compound	space group	case	functional	calculated band gap [eV]
Gd₂Si₂O₇	P4₁2₁2	-	HSE06	6.64
Ta₄IrCo	P4/mcc	-	HSE06	0.00
C₁₂H₁₂Br₄CuN₂	P1̄	-	HSE06	2.82
C15H10N4O2	P-1	-	r2SCAN+rVV10	2.96
C₁₈H₁₄N₂	P2₁	-	HSE06	3.14
GdSCl	P2₁/c	-	HSE06	3.68
BeMg₃Te₄	Cm	-1.5% axial strain in the [010] direction	r2SCAN	2.78
Hg₂GeSe	Pmn2₁	-	HSE06	0.00
BaSrAg4	Immm	-	r2SCAN	0.00
K₂CdSiTe₄	Fmm2	+2.25% biaxial (010) strain at constant perpendicular cell length	r2SCAN+rVV10	0.93
Tl₂SnSe₄	Ama2	-	HSE06	1.67
Zr₃C₂N	P3̄m1	-	r2SCAN	0.00
Al₂B₃P₄As	R3m	(112̄0) surface, 3.5 Å slab	r2SCAN+D4	1.10
NaBiCo₂F₈	Cmmm	-	HSE06	4.90
CsGe	C2/c	-	r2SCAN+rVV10	1.64
FeNi5Pd12	Cmmm	-	r2SCAN	0.00